Computed values

ilmenite sodium bismuthate(V) | PET-MAD-S 1.6 (machine-learned potential) | cell volume V (hexagonal axes, Z = 6) 428.8 Å³
spinel trihafnium tetranitride | GGA-PBEsol | unit cell volume (56 atoms) 725.1 Å³